DFT results

C$_{8}$H$_{6}$Se$_{2}$ in #14, at a pressure of 6 GPa by r²SCAN+D3(BJ) → maximum distance from C to its first-shell neighbors 1.419 Å, relative change in volume ΔV/V$_{0}$ -20.45 %